Computed values

1. IrMn3F12 (space group Im-3m): PBE+U (remark: another spin order may be lower) magnetic moment per formula unit 12.0 μB
2. FeCo6NiPd (space group Cm): PBEsol (remark: another spin order may be lower) magnetic moment per formula unit 13.40 μB